Simulation summary

Task: estimate the phonons alone in r2SCAN, at 300 K result for MoGeSi in P4/nmm.
Answer: electron MFP at room temperature from r²SCAN 30.0 nm